Simulation summary

formula  symmetry  system  functional  result
C34H20N2O8  P-1  -  r2SCAN+rVV10  m* of holes at 2° from the a-axis 1.6 m_e; hole effective mass at 12° from the normal to the ac plane 13 m_e; hole effective mass at 4° from the c* axis 50 m_e
2H-AgCoO2  P63/mmc  point defect Li_Ag, at the chemical potential limit most favorable to the defect  r2SCAN with HSE06 band edges  formation energy for E_F in the middle of the band gap 1.31 eV